At the DFT (LDA) level, Ag2 Ga1 Sr1 Zn1 in Imm2 (remark: doubtful: it relaxed to a cell whose proportions differ from the given one's by over 8%) shows a unit cell volume of 203.3 Å³ and a number of formula units Z of 2.